According to r2SCAN, W$_4$SnB$_2$ in I4/mcm has a volume of the unit cell (28 atoms) of 417.8 Å³.
According to r2SCAN+rVV10, BaAg$_2$SiSe$_4$ in I$\bar{4}$2m has a volume of the unit cell of 411.2 Å³ and a number of formula units Z of 2.
According to MACE-MPA-0 (machine-learned potential), KAgZn$_3$O$_4$ in Cm has a volume of the unit cell of 257.6 Å³ and a number of formula units Z of 2.
According to r2SCAN+rVV10, Ba$_2$AgUS$_5$ in Cmc2$_1$ has a volume of the unit cell (36 atoms) of 942.8 Å³.
According to PBE, MgSnN2 in P3m1 has a volume of the unit cell of 57.55 Å³ and a number of atoms in the cell of 4.
At the PET-MAD-S 1.6 (machine-learned potential) level, zinc-blende InAs shows a volume of the unit cell (Z = 4) of 227.3 Å³.
At the HSE06 level, Sr$_2$NiSi$_3$ in Pmm2 shows a volume of the unit cell of 132.5 Å³ and a number of formula units Z of 1.
At the r2SCAN level, Mg$_3$AsCl$_3$ in Pm$\bar{3}$m shows a volume of the unit cell of 146.6 Å³, a number of formula units Z of 1 and a volume per atom of 20.94 Å³.
According to PBE, ordered Sn$_{0.75}$Si$_{0.25}$O$_2$ in Cmmm has a volume of the unit cell of 276.0 Å³ and a number of atoms in the cell of 24.
According to BLYP, CaAgPtGe2 in I-4m2 has a volume of the unit cell of 214.5 Å³, a number of atoms in the cell of 10 and a volume per atom of 21.45 Å³.
At the PBEsol level, Rb$_2$K$_2$AuBr$_2$Cl in P2/m shows a volume of the unit cell (Z = 1) of 292.1 Å³.
According to HSE06+D3, SnONH in P2$_1$/m has a volume of the unit cell of 88.48 Å³ and a number of atoms in the cell of 8.